Computed values

At the rev-vdW-DF2 level, orthorhombic MoO$_2$Br$_2$ (Fmm2) shows a net magnetic moment of 0.00 μB/formula unit.
At the LDA level, orthorhombic VNbO$_4$ (Cmmm) (remark: other calculations of this phase find no net moment) shows a net moment of 1.69 μB/formula unit.